First-principles data

## KTa3S6 (potassium tantalum sulfide) in P-62m, (0001)-oriented surface
PBEsol results
vacuum work function: 2.3 eV